{"formula": "CaMg3GeN4", "sg": "I41/a", "xc": "r2SCAN meta-GGA", "energy spacing of the two uppermost valence bands [eV]": 0.00}
{"formula": "MgZnO2", "sg": "P3m1", "case": "1 + 1 superlattice", "xc": "DFT (PBEsol)", "mean phonon thermal conductivity κph at a temperature of 300 K [W/mK]": 42.03, "κL (⊥ c, 300 K) [W/mK]": 46.52, "c-axis component of the lattice thermal conductivity tensor at 300 K [W/mK]": 33.05, "isotropic average of the lattice thermal conductivity tensor at 300 K in the absence of isotopic disorder [W/mK]": 45.70}
{"formula": "TaNb", "sg": "Cmmm", "xc": "r2SCAN meta-GGA", "formation energy [eV per atom]": 0.0}
{"formula": "SbInO3", "sg": "Pnma", "xc": "SevenNet-l3i5 (machine-learned potential)", "incompressibility [GPa]": 110}